Ir₃Al₄ in R-3m by r2SCAN+rVV10+SOC -> unit cell volume (hexagonal axes, Z = 3) 308.6 Å³
cubic BN by DFT (PBEsol) -> cell volume 46.94 Å³, number of atoms in the cell 8
thiospinel CuV₂S₄ by r2SCAN meta-GGA -> volume of the unit cell (56 atoms) 957.6 Å³
ordered In₀.₅Ga₀.₅S in Pmn2₁ by DFT (PBEsol) -> unit cell volume (8 atoms) 169.4 Å³
LaSnSe in P4/nmm by r2SCAN+rVV10 -> cell volume (Z = 2) 169.3 Å³
Sc₄Rh₂AuCu in R-3m by DFT (PBEsol) -> volume of the unit cell (hexagonal axes, 24 atoms) 407.3 Å³
Pt₅PbP in P4/mmm by DFT (PBEsol) -> unit cell volume (7 atoms) 113.1 Å³, volume per atom 16.16 Å³
ZnSe in P6422 by PBE+D3(BJ) -> unit cell volume 123.1 Å³, number of atoms in the cell 6
AgAuTlBiCl₆ in R3 by r2SCAN meta-GGA -> cell volume V (hexagonal axes, 30 atoms) 872.8 Å³
La5As4Sb in I4/mmm by DFT (PBEsol) -> cell volume 590.8 Å³, number of formula units Z 2
AgCuIn₂Te₄ in I-42m by DFT-LDA -> cell volume V (Z = 2) 488.1 Å³, volume per atom 30.51 Å³
AgAuO₂ in I4₁22 by r2SCAN meta-GGA -> cell volume 238.4 Å³, number of atoms in the cell 16
Li₁₆Mn₇MoTe₈O₄₈ in R3 by HSE06 hybrid DFT -> volume of the unit cell (hexagonal axes, 240 atoms) 2285 Å³, volume per atom 9.520 Å³
VBO₄ in I-4 by r2SCAN meta-GGA -> unit cell volume 168.1 Å³, number of formula units Z 2
MnCu4Sn in R3m by r2SCAN meta-GGA -> conventional cell volume (hexagonal axes) 248.9 Å³, number of formula units Z 3, volume per atom 13.83 Å³
TiNi₆Al in P4/mmm by r2SCAN meta-GGA -> cell volume 90.00 Å³, number of formula units Z 1, volume per atom 11.25 Å³